Q: What does DFT (r2SCAN) give for Sc2MgCu in P4/mmm?
A: The formation energy relative to the convex hull is 7 meV per atom, the energy of cohesion is 3.57 eV/atom, the density of states at the Fermi level is 0.60 per eV per atom, the γ_bare is 5.68 mJ/(mol K²) and the crystal density is 3.63 g/cm³.

Q: What does DFT (r2SCAN) give for TiCoRuGe in F-43m?
A: The formation energy relative to the convex hull is 86 meV per atom, the energy of cohesion is 5.44 eV/atom, the density of states at the Fermi level is 0.34 per eV per atom, the γ_bare is 3.24 mJ/(mol K²) and the crystal density is 8.85 g/cm³.

Task: estimate the DFT (r2SCAN) result for Sr2AgAu6Ge in C2/m.
Answer: formation energy relative to the convex hull 104 meV per atom, energy of cohesion 3.52 eV/atom, density of states at the Fermi level 0.32 per eV per atom, γ_bare 7.5 mJ/(mol K²), crystal density 10.79 g/cm³ and ΔH_f (incl. SOC) -0.430 eV/atom

Q: What does PBEsol+DMFT give for Ba2PdO2F2 in I4/mmm?
A: The electronic specific-heat coefficient γ is 1.939 mJ/(mol K²).